zinc blende ZnO by PBE0@PBE -> calculated E_g^dir 3.174 eV; vs experimental value: band gap 3.27 eV (zinc blende)